Simulation summary

At the HSE06 hybrid DFT level, LaAl<sub>3</sub>S<sub>6</sub> [R3, #146] shows a shear modulus (Hill average) of 31.05 GPa, a Young's modulus (Hill average) of 82.43 GPa, a Poisson's ratio (Hill average) of 0.327, a longitudinal speed of sound in a polycrystal of 5.843 km/s, a transverse speed of sound in a polycrystal of 2.961 km/s and an elastic Debye temperature of 368.2 K.
According to PET-OMat-S (machine-learned potential), LiMgGaO<sub>3</sub> [Imm2, #44] has a shear modulus (Hill average) of 95.87 GPa, a Young's modulus (Hill average) of 230.9 GPa, a Poisson's ratio (Hill average) of 0.204, a longitudinal speed of sound in a polycrystal of 7.592 km/s, a transverse speed of sound in a polycrystal of 4.629 km/s and an elastic Debye temperature of 726.0 K.
According to PET-OMat-S (machine-learned potential), BaZnGa<sub>2</sub>Ge [C2, #5] has a shear modulus (Hill average) of 22.97 GPa, a Young's modulus (Hill average) of 59.07 GPa, a highest zone-centre vibration of the computed cell of 193.3 cm⁻¹, an energy relative to the I-4m2 order of 3.655 meV/atom, a Poisson's ratio (Hill average) of 0.286 and a longitudinal speed of sound in a polycrystal of 3.585 km/s.
According to PET-MAD-S 1.6+D3(BJ) (machine-learned potential), Ga<sub>3</sub>Al<sub>4</sub>Sb<sub>7</sub> [R3m, #160] has a shear modulus (Hill average) of 26.86 GPa, a Young's modulus (Hill average) of 68.77 GPa, an elastic constant C11 of 94.28 GPa, an elastic constant C12 of 34.09 GPa, an elastic constant C13 of 28.04 GPa and an elastic constant C33 of 100.5 GPa.
According to PET-OMAD-S (machine-learned potential), BaAgAuS<sub>2</sub> [Cmme, #67] has a shear modulus (Hill average) of 20.04 GPa, a Young's modulus (Hill average) of 53.89 GPa, a Poisson's ratio (Hill average) of 0.344, a longitudinal speed of sound in a polycrystal of 3.340 km/s, a transverse speed of sound in a polycrystal of 1.627 km/s and an elastic Debye temperature of 193.6 K.
At the PET-OMAD-S (machine-learned potential) level, Cu2AgSn2 [P-3m1] shows a shear modulus (Hill average) of 11.25 GPa, a Young's modulus (Hill average) of 32.22 GPa, an elastic constant C11 of 104.7 GPa, an elastic constant C12 of 80.60 GPa, an elastic constant C13 of 55.87 GPa and an elastic constant C33 of 115.3 GPa.
At the PET-OMAD-S (machine-learned potential) level, MgNi<sub>2</sub>Al [Fm-3m, #225] shows a shear modulus (Hill average) of 43.23 GPa, a Young's modulus (Hill average) of 116.3 GPa, an elastic constant C11 of 142.8 GPa, an elastic constant C12 of 116.8 GPa, an elastic constant C44 of 90.80 GPa and a Poisson's ratio (Hill average) of 0.345.
At the DFT (PBEsol) level, Mg<sub>4</sub>SSe<sub>3</sub> [Pmm2, #25] shows a shear modulus (Hill average) of 15.75 GPa, a Young's modulus (Hill average) of 42.75 GPa, a Poisson's ratio (Hill average) of 0.357, a longitudinal speed of sound in a polycrystal of 4.847 km/s and a transverse speed of sound in a polycrystal of 2.285 km/s.
At the SevenNet-0 (machine-learned potential) level, CuFeO<sub>2</sub> [C2/m, #12] (remark: doubtful) shows a shear modulus (Hill average) of 34.18 GPa, a Young's modulus (Hill average) of 94.50 GPa, a highest zone-centre vibration of the computed cell of 541.5 cm⁻¹, a Poisson's ratio (Hill average) of 0.382, a longitudinal speed of sound in a polycrystal of 5.796 km/s and a transverse speed of sound in a polycrystal of 2.529 km/s.
According to r2SCAN meta-GGA, rock-salt CsBr [Fm-3m, #225] has a shear modulus (Hill average) of 5.40 GPa, a Young's modulus (Hill average) of 14.11 GPa, an energy relative to the CsCl type structure of 5.43 meV/atom, a Poisson's ratio (Hill average) of 0.307 and a longitudinal speed of sound in a polycrystal of 2.318 km/s. When CsBr (CsCl structure, Pm-3m) is measured, the Poisson's ratio is 0.266 (polycrystal, 298 K, Voigt-Reuss-Hill average of single-crystal constants, from single-crystal elastic constants) and the longitudinal speed of sound is 2.464 km/s (polycrystal, derived from elastic constants and density, VRH average). When CsBr (Pm-3m) is measured, the Young's modulus is 22.7 GPa (polycrystal, 260 K, Hill average computed from single-crystal elastic constants). When CsBr (cubic, Pm-3m) is measured, the shear modulus is 8.8 GPa (polycrystal, 293 K).
At the PET-OMAD-S (machine-learned potential) level, Cu<sub>2</sub>TaNb<sub>3</sub>Sb<sub>6</sub> [Fmm2, #42] shows a shear modulus (Hill average) of 71.04 GPa, a Young's modulus (Hill average) of 179.9 GPa, a highest zone-centre vibration of the computed cell of 233.1 cm⁻¹, an energy of mixing from CuNb2Sb3 and CuTa2Sb3 in the P-4m2 structure of -0.373 meV/atom, a Poisson's ratio (Hill average) of 0.266 and a longitudinal speed of sound in a polycrystal of 4.855 km/s.
At the rigid-ion Morse (force field) level, MgZnGeO<sub>4</sub> [Imma, #74] shows a shear modulus (Hill average) of 87.95 GPa, a Young's modulus (Hill average) of 226.3 GPa, a highest zone-centre vibration of the computed cell of 883.5 cm⁻¹, an energy of mixing from Mg2GeO4 and Zn2GeO4 in the Fd-3m structure of 1.143 meV/atom, a Poisson's ratio (Hill average) of 0.286 and a longitudinal speed of sound in a polycrystal of 7.473 km/s.
At the DFT (PBEsol) level, NbMnAs [P-62m, #189] (remark: not the ground state; doubtful: the cell's symmetry or starting geometry may have kept it from a lower structure) shows a shear modulus (Hill average) of 91.57 GPa, a Young's modulus (Hill average) of 239.9 GPa, an elastic constant C11 of 308.7 GPa, an elastic constant C12 of 138.5 GPa, an elastic constant C13 of 176.1 GPa and an elastic constant C33 of 294.7 GPa.
At the DFT (PBEsol) level, PtPdTe<sub>4</sub> [P-3m1, #164] shows a shear modulus (Hill average) of 33.39 GPa, a Young's modulus (Hill average) of 85.78 GPa, an elastic constant C11 of 141.6 GPa, an elastic constant C12 of 51.73 GPa, an elastic constant C13 of 43.15 GPa and an elastic constant C33 of 73.27 GPa.
According to PET-OMAD-S (machine-learned potential), Ba<sub>2</sub>GaSbO<sub>6</sub> [Fm-3m, #225] has a shear modulus (Hill average) of 87.67 GPa, a Young's modulus (Hill average) of 219.0 GPa, an elastic constant C11 of 228.5 GPa, an elastic constant C12 of 104.0 GPa, an elastic constant C44 of 110.3 GPa and a Poisson's ratio (Hill average) of 0.249.
At the PET-OMat-S (machine-learned potential) level, Ga<sub>2</sub>AsBi [I-42d, #122] shows a shear modulus (Hill average) of 27.65 GPa, a Young's modulus (Hill average) of 68.46 GPa, an elastic constant C11 of 69.45 GPa, an elastic constant C12 of 30.89 GPa, an elastic constant C13 of 30.90 GPa and an elastic constant C33 of 67.58 GPa.